At the MACE-MPA-0 (machine-learned potential) level, rhombohedral CoAg2Cu2 [R3m] shows a unit cell volume (hexagonal axes) of 216.1 Å³ and a number of formula units Z of 3.
According to r2SCAN+rVV10, hexagonal U3ScSb5 [P6_3/mcm] has a volume of the conventional unit cell of 467.1 Å³ and a number of formula units Z of 2.
At the DFT-r2SCAN level, orthorhombic Sc4PAsBi2 [Imma] shows a volume of the conventional unit cell of 745.9 Å³ and a number of formula units Z of 4.
At the DFT-PBEsol level, hexagonal Na3Sr3AsSb2 [P-62m] shows a volume of the unit cell of 267.5 Å³ and a number of atoms in the cell of 9.
According to DFT-PBEsol, hexagonal Sc2AgSnN4 [P-6m2] has a volume of the unit cell (8 atoms) of 109.3 Å³ and a volume per atom of 13.66 Å³.
At the DFT-r2SCAN level, tetragonal ErClF2 [P4_2/mnm] shows a volume of the unit cell of 331.2 Å³ and a number of formula units Z of 4.
At the DFT-r2SCAN level, trigonal Co3NiCu8 [P3m1] shows a cell volume of 134.2 Å³ and a number of atoms in the cell of 12.
According to BEEF-vdW, Hf2SnSe6 [C2/m] has a cell volume of 519.5 Å³, a number of atoms in the cell of 18 and a volume per atom of 28.86 Å³.
At the DFT-r2SCAN level, Rb2PtSi2 [P-3m1] shows a volume of the conventional unit cell (Z = 1) of 203.8 Å³.
At the MS-B86bl level, orthorhombic BaPbZr2O6 [Imm2] shows a volume of the unit cell (20 atoms) of 301.1 Å³ and a volume per atom of 15.06 Å³.
According to PET-OMat-S (machine-learned potential), cubic MgTaF6 [Fm-3m] has a volume of the conventional unit cell (32 atoms) of 512.7 Å³.
According to DFT-r2SCAN, monoclinic MgCd2Zn3S6 [Cm] has a unit-cell volume (24 atoms) of 526.3 Å³ and a volume per atom of 21.93 Å³.
According to DFT-PBEsol, 1T-PdSe2 [P-3m1] has a volume of the unit cell (Z = 1) of 57.48 Å³.
At the PET-OMat-S (machine-learned potential) level, hexagonal TaNiGe [P-62m] shows a cell volume of 129.7 Å³ and a number of formula units Z of 3.
According to DFT-r2SCAN, tetragonal Fe4Al4Si [P4/m] has a unit-cell volume of 115.5 Å³ and a number of atoms in the cell of 9.
According to DFT-r2SCAN, orthorhombic Co2SbAs [Pmmn] has a conventional cell volume of 120.6 Å³, a number of formula units Z of 2 and a volume per atom of 15.07 Å³.
According to DFT-HSE06, trigonal zinc telluride [P3m1] has a volume of the unit cell (Z = 10) of 580.3 Å³.
According to DFT-r2SCAN, Ti4Mn3Cu [Im-3m] has a unit cell volume of 221.3 Å³, a number of atoms in the cell of 16 and a volume per atom of 13.83 Å³.
According to DFT-PBEsol, Ga4AlBN6 [R3] has a unit cell volume (hexagonal axes, Z = 3) of 365.5 Å³ and a volume per atom of 10.15 Å³.
According to PET-OMat-S (machine-learned potential), orthorhombic HfTaNbC3 [Imm2] has a unit-cell volume (12 atoms) of 140.1 Å³ and a volume per atom of 11.68 Å³.
At the DFT-r2SCAN level, monoclinic Ca3CoC4 [C2/m] shows a conventional cell volume of 245.3 Å³ and a number of atoms in the cell of 16.
At the DFT-HSE06 level, Sr2Al2S5 [Cmcm] shows a unit cell volume of 1824 Å³ and a number of atoms in the cell of 72.
According to DFT-PBE, cubic cesium hexaiodozirconate has a unit cell volume of 1737 Å³ and a number of formula units Z of 4.
According to DFT-r2SCAN, EuMg(CO3)2 [Pmc21] has a volume of the unit cell of 222.0 Å³ and a number of formula units Z of 2.
At the DFT-PBEsol level, 1T-platinum ditelluride shows a cell volume of 72.60 Å³ and a number of formula units Z of 1.
According to r2SCAN+SOC, trigonal AgHg2Cu3 [P-3m1] has a unit cell volume (Z = 1) of 92.43 Å³ and a volume per atom of 15.40 Å³.
According to DFT-r2SCAN, tetragonal Pd2PtAg [P4/mmm] has a cell volume (Z = 1) of 62.12 Å³ and a volume per atom of 15.53 Å³.
At the DFT-r2SCAN level, Mg2Ag4Zn5 [Fmmm] shows a conventional cell volume of 790.7 Å³ and a number of formula units Z of 4.
According to DFT-r2SCAN, Zn7Ga4Al [P-3m1] has a unit cell volume (12 atoms) of 186.1 Å³.
According to MACE-MPA-0 (machine-learned potential), hexagonal NbPd3Ge2 [P6_3/mmc] has a conventional cell volume (Z = 2) of 183.5 Å³.
According to PBE+D3(BJ), trigonal AgTi3Se6 [P-3m1] has a conventional cell volume (10 atoms) of 201.0 Å³.
At the vdW-DF level, orthorhombic TiAuZnGa [Pmmm] shows a conventional cell volume of 68.38 Å³ and a number of atoms in the cell of 4.